DFT results

When orthorhombic Zn2TlK3Si2Te8 [P222] is calculated with DFT-HSE06, the total magnetic moment is 0.00 μB per formula unit.
We ran HSE03 on hexagonal MnS [P63/mmc] and found that its total spin moment is 0.00 μB/formula unit.
We ran DFT-r2SCAN on hexagonal VCu2N2Br [P-6m2] (remark: another spin order may be lower) and found that its magnetic moment per formula unit is 0.85 μB.
We ran r²SCAN+U on trigonal WTl2O6 [P321] and found that its total magnetic moment per formula unit is 0.00 μ_B.
We ran DFT-r2SCAN on tetragonal AlZn3Pt4 [I4/mmm] and found that its net magnetic moment is 0.00 μB per formula unit.
When tetragonal Sc2Pr2As2O3 [I4/mmm] is calculated with DFT-r2SCAN (remark: 4f moments left out), the total spin moment is 0.00 μB per formula unit.
When B2 NiMn [Pm-3m] is calculated with DFT-PBEsol, the net magnetic moment is 0.00 μB per formula unit.
When orthorhombic Ni3K6Sb2P4 [Cmcm] is calculated with DFT-r2SCAN, the total magnetic moment per formula unit is 0.00 μB.
We ran r²SCAN+U on monoclinic CoCe2K2O6 [C2/m] and found that its magnetic moment is 3.00 μB per formula unit.
We ran DFT-r2SCAN on tetragonal AuRh2Zr [P4/mmm] and found that its net magnetic moment is 0.4 μB per formula unit.
When orthorhombic FeSc6P2 [Pmc21] is calculated with DFT-r2SCAN, the total magnetic moment per formula unit is 2.41 μ_B.
When Ge7V3O20 [Cmmm] is calculated with r²SCAN+U, the net magnetic moment is 0.00 μB per formula unit.
When Hg2Ni2OF6 [Fd-3m] is calculated with DFT-r2SCAN, the total magnetic moment per formula unit is 0.00 μB.
We ran DFT-PBE on M23C6-type Cr21Mo2C6 and found that its total magnetic moment is 0.03 μB/formula unit.
We ran PBEsol+SOC on rhombohedral TlErS2 [R-3m] (remark: other calculations of this phase find no net moment) and found that its net moment is 2.73 μB/formula unit.
When cubic MnUBa2O6 [Fm-3m] is calculated with optB88-vdW+U, the magnetic moment is 5.0 μB per formula unit.
We ran DFT-r2SCAN on tetragonal NiZrGe2 [P4/nmm] (remark: the magnetic order is undecided) and found that its net magnetic moment is 0.61 μB per formula unit.
We ran r²SCAN+U on triclinic Fe4OHF7 [P1] and found that its magnetic moment is 0.00 μB/formula unit.
When orthorhombic CdCs2Te2 [Ibam] is calculated with r²SCAN+rVV10, the magnetic moment is 0.00 μB per formula unit.
When tetragonal IrCsO4 [I41/a] is calculated with DFT-r2SCAN, the total magnetic moment per formula unit is 0.00 μB.
When V3ReS4Se4 [P-6m2] is calculated with PBE+D3(BJ) (remark: another spin order may be lower), the magnetic moment is 2.72 μB per formula unit.
We ran r²SCAN+rVV10 on K3BrCl2 [I4/mmm] and found that its net magnetic moment is 0.00 μB/formula unit.
When orthorhombic CoB [Pnma] is calculated with DFT-r2SCAN, the total spin moment is 0.00 μB per formula unit.
We ran PBE0 on monoclinic Pd5Li4O12 [C2/c] and found that its total magnetic moment is 0.00 μB/formula unit.
We ran DFT-r2SCAN on rhombohedral Sn3In2RuNb [R3m] and found that its magnetic moment per formula unit is 0.00 μB.
When FeCo2Ni [P4/mmm] is calculated with DFT-PBE, the net magnetic moment is 6.39 μB per formula unit.
When Sc3BN [Imm2] is calculated with DFT-r2SCAN (remark: the magnetic order is undecided), the net magnetic moment is 0.92 μB/formula unit.
When trigonal PdCo5 [P-3m1] is calculated with DFT-HSE06 (remark: doubtful: the run may have ended in a false, metastable or unconverged electronic or spin state), the total magnetic moment is 10.08 μB/formula unit.
When orthorhombic W4B [Cmcm] is calculated with DFT-r2SCAN, the net magnetic moment is 0.00 μB per formula unit.
When TaRhCo4 [F-43m] is calculated with DFT-PBEsol, the magnetic moment is 5.46 μB/formula unit.
When rhombohedral SnCu2Br6 [R-3] is calculated with r²SCAN+rVV10, the magnetic moment is 0.00 μB/formula unit.
When tetragonal Al2NiCoIr2Hf2 [P-4m2] is calculated with mBEEF (remark: other calculations of this phase find no net moment), the total spin moment is 1.20 μB/formula unit.